{"compound": "Mg5Ga3", "space_group": "Cmmm", "method": "DFT-r2SCAN", "interband imaginary permittivity ε″ at 0.5 eV": 110, "interband imaginary permittivity ε″ at 0.75 eV": 75, "interband imaginary permittivity ε″ at 1 eV": 65, "interband imaginary permittivity ε″ at 1.25 eV": 55, "interband imaginary permittivity ε″ at 1.5 eV": 36, "interband imaginary permittivity ε″ at 2 eV": 26}